First-principles data

Compound; System; Method; Remark; Surface electron affinity χ [eV]
hexagonal holmium hydroxide(101̄1) slab; top layer half a plane of H, then O, half a plane of H and O, from the bulk band edges; r2SCAN meta-GGA; 4f levels left out; 0.91